r2SCAN+U+rVV10 run on tungsten tetrachloride (WCl4) (P-1, triclinic) finished: CV at 50 K = 38.0 J/(mol K), CV at 100 K = 73.0 J/(mol K), CV at 200 K = 104.5 J/(mol K), CV at 298 K = 114.5 J/(mol K), CV at 600 K = 122.0 J/(mol K), CV at 1000 K = 123.5 J/(mol K); vs lab value: WCl4 (C2/m): heat capacity = 129.7 J/(mol K) (298 K)
DFT-r2SCAN run on Sc4Pd3Pt (R-3m, rhombohedral) finished: formation energy relative to the convex hull = 0.0 meV atom⁻¹, cohesive energy of the solid = 5.28 eV per atom, DOS at the Fermi level = 0.60 per eV per atom, unenhanced Sommerfeld coefficient γ = 11.36 mJ/(mol K²), density = 8.09 g cm⁻³, ΔEf with SOC = -1.015 eV per atom
PBEsol+DMFT run on Hf2SnV2Se10 (P-3m1, trigonal) finished: Sommerfeld coefficient = 80.89 mJ/(mol K²)
DFT-r2SCAN run on Pd2CuAu4 (C2/m, monoclinic) finished: formation energy relative to the convex hull = 12 meV atom⁻¹, cohesive energy of the solid = 3.79 eV per atom, DOS at the Fermi level = 0.27 per eV per atom, unenhanced Sommerfeld coefficient γ = 4.55 mJ/(mol K²), density = 15.84 g cm⁻³, ΔEf with SOC = -0.111 eV per atom
DFT-r2SCAN run on CrPd6Te (P4/mmm, tetragonal) finished: formation energy relative to the convex hull = 52 meV atom⁻¹, cohesive energy of the solid = 3.96 eV per atom, DOS at the Fermi level = 0.98 per eV per atom, unenhanced Sommerfeld coefficient γ = 18.56 mJ/(mol K²), density = 10.81 g cm⁻³, ΔEf with SOC = -0.161 eV per atom
PBEsol+DMFT run on NbMoNiAl (F-43m, cubic) finished: Sommerfeld coefficient = 5.080 mJ/(mol K²)
DFT-r2SCAN run on NiPt5 (C2/m) finished: formation energy relative to the convex hull = 21 meV atom⁻¹, cohesive energy of the solid = 5.56 eV per atom, DOS at the Fermi level = 1.05 per eV per atom, unenhanced Sommerfeld coefficient γ = 14.94 mJ/(mol K²), density = 19.41 g cm⁻³, ΔEf with SOC = -0.041 eV per atom
r2SCAN+rVV10 run on Rb2Se3 (Cmc21) finished: CV at 50 K = 72.0 J/(mol K), CV at 100 K = 102.5 J/(mol K), CV at 200 K = 118.0 J/(mol K), CV at 298 K = 121.5 J/(mol K), CV at 600 K = 124.0 J/(mol K), CV at 1000 K = 124.5 J/(mol K)